Calculated properties

With r2SCAN meta-GGA, we obtain for Hf₂TaNb₅S₁₂ in P1 a unit-cell volume (20 atoms) of 427.1 Å³ and a volume per atom of 21.36 Å³.

With HSEsol, we obtain for Ru₄Co₅ in I4/mmm (remark: doubtful) a unit-cell volume (Z = 2) of 220.4 Å³ and a volume per atom of 12.24 Å³.

With MACE-MPA-0 (machine-learned potential), we obtain for Sc₂TeS in P6₃/mmc a unit-cell volume of 169.8 Å³ and a number of formula units Z of 2.

With r²SCAN+D3(BJ)-ATM+SOC, we obtain for CdSc₂SeTe₃ in P1 a unit cell volume of 242.1 Å³, a number of atoms in the cell of 7 and a volume per atom of 34.59 Å³.

Calculations on Hf₄TaGe₃ in I4/mcm with DFT (PBEsol) yield a conventional cell volume of 574.1 Å³ and a number of atoms in the cell of 32.

Calculations on Y₃Pd₂Si₃ in Cmcm with r2SCAN meta-GGA yield a unit cell volume (Z = 4) of 628.5 Å³ and a volume per atom of 19.64 Å³.

Calculations on FeNi₅ in Cmmm with r2SCAN meta-GGA yield a volume of the unit cell (12 atoms) of 128.8 Å³ and a volume per atom of 10.73 Å³.

With r²SCAN+rVV10, we obtain for C₁₉H₁₆N₂OS in P1 a volume of the conventional unit cell (Z = 1) of 373.6 Å³ and a volume per atom of 9.580 Å³.

With r2SCAN meta-GGA, we obtain for LaNiGe2Si in I4mm a conventional cell volume (10 atoms) of 181.5 Å³ and a volume per atom of 18.15 Å³.

With r2SCAN meta-GGA, we obtain for Cd₄Te₃Se in P4̄3m a volume of the unit cell of 268.6 Å³ and a number of formula units Z of 1.

Calculations on CdI2-type silicon disulfide with PET-OMat-S+D3(BJ) (machine-learned potential) yield a unit-cell volume of 53.86 Å³ and a number of atoms in the cell of 3.

Calculations on Ga₄Si₂As₂TeSe₃ in P3m1 with vdW-DF3-opt2 yield a volume of the unit cell of 299.5 Å³ and a number of atoms in the cell of 12.

With DFT-LDA, we obtain for PtTe in P4₂/mmc a unit cell volume (Z = 2) of 103.4 Å³.

Calculations on Ag2Cu4Ir in Imm2 with r2SCAN meta-GGA yield a cell volume of 191.1 Å³ and a number of formula units Z of 2.

With DFT-LDA, we obtain for GaAlO₃ in Pm3̄m a cell volume V of 46.82 Å³ and a number of atoms in the cell of 5.

Calculations on Ti₂MoGa in Fm3̄m with r2SCAN meta-GGA yield a unit cell volume (16 atoms) of 249.1 Å³.